r2SCAN+U run on CoTeO4 (space group P2_1/c), absolute temperature 600 K finished: heat-carrier mean free path (median) = 20 nm, median velocity of the phonons responsible for heat conduction = 3.6 km s⁻¹, median lifetime of the phonons responsible for heat conduction = 5.4 ps
r2SCAN+U run on SrZnNiF6 (space group P-31c), absolute temperature 300 K finished: heat-carrier mean free path (median) = 18 nm, median velocity of the phonons responsible for heat conduction = 2.5 km s⁻¹, median lifetime of the phonons responsible for heat conduction = 6.6 ps
r²SCAN run on SrSbF5 (space group Pbcm), absolute temperature 300 K finished: heat-carrier mean free path (median) = 3.7 nm, median velocity of the phonons responsible for heat conduction = 1.7 km s⁻¹, median lifetime of the phonons responsible for heat conduction = 2.2 ps
r²SCAN run on In6TeO12 (space group R-3), at 600 K finished: heat-carrier mean free path (median) = 24 nm, median velocity of the phonons responsible for heat conduction = 3.0 km s⁻¹, median lifetime of the phonons responsible for heat conduction = 5.4 ps
r²SCAN run on gamma-MoC (space group P-6m2), at 300 K finished: heat-carrier mean free path (median) = 300 nm, median velocity of the phonons responsible for heat conduction = 4.9 km s⁻¹, median lifetime of the phonons responsible for heat conduction = 56 ps
r²SCAN run on Zn2InTaN4 (space group Pmn2_1), absolute temperature 600 K finished: heat-carrier mean free path (median) = 73 nm, median velocity of the phonons responsible for heat conduction = 2.6 km s⁻¹, median lifetime of the phonons responsible for heat conduction = 25 ps
r²SCAN run on LaGeS3 (space group P21/c), at 600 K finished: heat-carrier mean free path (median) = 13 nm, median velocity of the phonons responsible for heat conduction = 2.3 km s⁻¹, median lifetime of the phonons responsible for heat conduction = 4.9 ps
r2SCAN+rVV10 run on CuInGa4Te8 (space group P-42m), absolute temperature 300 K finished: heat-carrier mean free path (median) = 64 nm, median velocity of the phonons responsible for heat conduction = 1.6 km s⁻¹, median lifetime of the phonons responsible for heat conduction = 38 ps